First-principles data

crystal	symmetry	functional	result
LaCdGa$_{2}$Al$_{4}$	No. 123	BEEF-vdW	cell volume (Z = 1) 169.6 Å³; volume per atom 21.21 Å³
Ca$_{4}$PdPt$_{3}$In$_{2}$	No. 1	r²SCAN	unit cell volume 226.9 Å³; number of atoms in the cell 10
V2InN	R3m	GGA-PBEsol	cell volume (hexagonal axes) 152.7 Å³; number of atoms in the cell 12; volume per atom 12.73 Å³
ScSb3SeTe5	R3m	vdW-DF2	conventional cell volume (hexagonal axes) 1066 Å³; number of atoms in the cell 30
palladium(II) disulfate (PdS$_{2}$O$_{7}$)	No. 4	r2SCAN+rVV10	cell volume 272.2 Å³; number of atoms in the cell 20
LaPtPdIn	No. 186	GGA-PBEsol	conventional cell volume 170.3 Å³; number of formula units Z 2; volume per atom 21.28 Å³
CoPtNi$_{2}$Al$_{4}$	No. 99	r²SCAN	unit cell volume (Z = 1) 98.71 Å³; volume per atom 12.34 Å³
NaCsTe	No. 129	GGA-PBE	cell volume 275.3 Å³; number of formula units Z 2; volume per atom 45.89 Å³
zinc sulphide (ZnS)	No. 55	r²SCAN	conventional cell volume (32 atoms) 633.0 Å³
YSc$_{2}$	No. 8	r²SCAN	volume of the unit cell (12 atoms) 334.0 Å³
CaIn$_{2}$Te$_{4}$	No. 97	r2SCAN+rVV10	unit cell volume (Z = 2) 471.8 Å³
C$_{10}$H$_{10}$O$_{4}$Te$_{2}$	No. 2	r2SCAN+D3(BJ)	volume of the conventional unit cell 292.4 Å³; number of atoms in the cell 26
Fe2Al3	P-3m1	HSE	volume of the unit cell 76.11 Å³; number of atoms in the cell 5
Na4PtPdF12	R-3m	GGA-PBE	cell volume V (hexagonal axes, 54 atoms) 774.4 Å³; volume per atom 14.34 Å³
TiCoCu$_{2}$	No. 99	optB88-vdW	volume of the conventional unit cell 50.32 Å³; number of atoms in the cell 4; volume per atom 12.58 Å³
Mg5Ga6O14	C2/m	r²SCAN	volume of the unit cell 505.5 Å³; number of formula units Z 2; volume per atom 10.11 Å³